Computed values

r2SCAN predicts that BaAg2AlF8 in P-1 has an electric field gradient Vzz at Ag of 8.13 ×10²¹ V/m², a ηQ(Ag) of 0.86, an electric field gradient Vzz at Ba of -12.9 ×10²¹ V/m², a ηQ(Ba) of 0.72, an absolute value of the nuclear quadrupole coupling constant of barium of 73.5 MHz and a highest NQR transition frequency for Ba of 39.8 MHz.